With PBEsol, we obtain for LaAlO3 [P63/mmc, No. 194] a volume of the conventional unit cell of 133.8 Å³ and a number of formula units Z of 2.